First-principles data

RbLaSi4 in Pmmm was studied in PET-OMat-S (machine-learned potential), where its unit-cell volume (Z = 1) equals 164.6 Å³.
KInClBr in P4mm was studied in MACE-MPA-0 (machine-learned potential), where its unit-cell volume equals 123.8 Å³ and its number of formula units Z equals 1.
KHg₂NbMo₂Te₃Se₃ in No. 157 was studied in r²SCAN+rVV10, where its unit-cell volume (12 atoms) equals 299.2 Å³.
Within r²SCAN+rVV10, Zr₂Ta₂SnC₃Sb in No. 156 is found to have a unit-cell volume of 145.0 Å³ and a number of atoms in the cell of 9.